First-principles data

When trigonal NaLiHgO2 (sodium lithium mercury oxide) [P3m1] is calculated with r2SCAN+SOC, the spin splitting ΔEVB is 52 meV, the valence-band spin-splitting coefficient α is 0.12 eV Å, the spin splitting of the conduction band is 0.00 meV and the spin-splitting coefficient αCB is 0.28 eV Å.

When phosphorus substituting for nitrogen (next to 4 Hf) in orthorhombic LaCuHf2N4 (lanthanum copper hafnium nitride) [Cmcm] (1 in 16) is calculated with r2SCANh, the computed largest spacing between adjacent energy levels near the Fermi level is 1.016 eV and the computed HOMO-LUMO gap is 1.016 eV.

We ran PET-OMat-S (machine-learned potential) on neutral neon at an interstitial site in orthorhombic Y2Zn3Ge (yttrium zinc germanide) [Fmmm] (36-atom cell, from the pure elements) and found that its energy of formation is 2.61 eV.

When tetragonal Hf-Pd-Pt-Au compound HfPdPtAu [I-4m2] is calculated with r2SCAN, the ħω_p (intraband, unscreened) is 4.76 eV, the minimum Drude plasma frequency over polarization directions is 4.36 eV, the lowest plasmon frequency is 12.17 eV, the interband absorption onset energy is 0.82 eV, the solar absorptance of an opaque sample is 50 % and the luminous transmittance of a 10 nm thick film is 20 %.

We ran r2SCAN+rVV10 on tetragonal SrSe2 (strontium selenide) [I4/mcm] (at 300 K) and found that its frequency ω at which the normalized cumulative κL reaches 50% is 61 1/cm and its frequency ω at which the normalized cumulative κL reaches 90% is 115 1/cm.

When glassy Ge18Sb19Te63 is calculated with r2SCAN+rVV10 (remark: a learned potential made the glass; its conductivities tend to be high), the minimum thermal conductivity at room temperature (Cahill-Pohl model) is 0.25 W/mK, the Cahill–Pohl κ_min in the high-temperature limit is 0.25 W/mK, the longitudinal acoustic velocity is 2.31 km s⁻¹ and the S-wave velocity is 1.22 km s⁻¹.

We ran PBEsol on tetragonal Zr-Ir-Pt compound ZrIrPt2 [P4/mmm] and found that its mean atomic volume is 15.7 A^3/atom.

We ran AM05 on Cs2PdF6 [P-3m1] (at 5 GPa) and found that its orientationally averaged electronic relative permittivity εr,∞ is 2.935, its n_avg (long-wavelength limit, mean over directions) is 1.713 and its optical anisotropy Δn (ne − no) is -0.029.